Task: estimate the r2SCAN+rVV10 result for C6H5Ag2BrO5S [P2_1/c, monoclinic].
Answer: energy above hull 287 meV/atom, cohesive energy 4.58 eV/atom and density 3.40 g/cm³

Task: estimate the r2SCAN+U result for CsRbPuO3 [C2/c, monoclinic].
Answer: energy above hull 78 meV/atom and density 5.79 g/cm³

Task: estimate the HSE06 hybrid DFT result for CZTS [I-4, tetragonal] ((110)-plane biaxial strain: +2.4%, cell clamped out of plane).
Answer: mean distance to the nearest neighbour 2.380 Å, shortest distance from Sn to its first shell of neighbours 2.435 Å and longest distance from Sn to its first shell of neighbours 2.443 Å

Experiment gives Zn3(PO4)2·4H2O (P-1) a density of 3.31 g/cm³ (parahopeite, single crystal).
Q: What does r2SCAN meta-GGA give for Zn3(PO4)2·4H2O [P-1]?
A: The energy above hull is 0.0 meV/atom, the cohesive energy is 4.18 eV/atom and the density is 3.31 g/cm³.

Task: estimate the PBEsol+DMFT result for CoNi [C2/m, monoclinic].
Answer: largest lasting moment of a d shell in the paramagnet 0.959 μB, largest instantaneous moment of a d shell 1.661 μB and mass enhancement of the quasiparticles 2.352

Task: estimate the r2SCAN meta-GGA result for MgPH [P4/nmm, tetragonal].
Answer: formation energy -0.40 eV/atom

Task: estimate the DFT (PBEsol) result for SrMgPtSi2 [F222, orthorhombic].
Answer: volume 18.9 Å³/atom

Task: estimate the PBEsol+DMFT at 600 K with a fixed double counting result for Ti8Co2CuC8 [Cmme, orthorhombic].
Answer: magnetic ions' share of the states at the poorer edge of the gap by DMFT, taken as 0 if there is no gap or a wide band sets it 0.00 %

Q: What does HSE06 hybrid DFT give for LiNiI4 [P2/m, monoclinic]?
A: The density of states within about 0.2 eV of the Fermi level is 0.385 states/eV per atom, the spin polarisation near the Fermi level is 63.40 % and the largest spin moment on one atom is 1.391 μB.

Task: estimate the r2SCAN+rVV10 result for SrMg(100) grown on LaCuO2(01-12) (remark: this method failed a lab check: work of separation).
Answer: work of separation 0.946 J/m²

Task: estimate the r2SCAN+U result for CeZnB5O10 [P21/c].
Answer: elastic constant (C44) 94.5 GPa, elastic constant (C55) 87.3 GPa, elastic constant (C66) 85.1 GPa, elastic constant (C15) 40.0 GPa, elastic constant (C25) 5.8 GPa and elastic constant (C35) 5.4 GPa

Task: estimate the r2SCAN with HSE06 band edges result for a S-for-O substitution (S(O)) in Li5ReO6 [C2/m, monoclinic] (4i site, fractional coordinates 0.27, 0, 0.73, growth regime where this defect forms most readily) (remark: further charges may be stable).
Answer: formation energy with Fermi level at valence band top (charge -2) 9.92 eV